* TeBr3 (space group Cm, #8): HSE06+D3 unit-cell volume (Z = 4) 588.3 Å³
* sodium lithium nickel oxide Na2LiNi3O8 (space group Pm, #6): r²SCAN+U unit-cell volume 149.5 Å³, number of formula units Z 1
* GaInNAs (space group R3m, #160): PET-OMat-S (machine-learned potential) unit-cell volume (hexagonal axes) 196.4 Å³, number of formula units Z 3, volume per atom 16.37 Å³
* Y8CoIr3Pd2 (space group Pm): r²SCAN unit-cell volume 315.7 Å³, number of atoms in the cell 14